DFT results

NiCo2Mn3(PO4)6 in P1 by r²SCAN+U => total magnetic moment per atom 0.19 Bohr magnetons per atom
FeOTe in Pmma by r²SCAN+rVV10 => total magnetic moment per atom 0.00 Bohr magnetons per atom
PuTl2Rb3O6 in C2/m by DFT (r2SCAN) => total magnetic moment per atom 0.08 Bohr magnetons per atom
RuZrO4 in P21/c by DFT (r2SCAN) => total magnetic moment per atom 0.00 Bohr magnetons per atom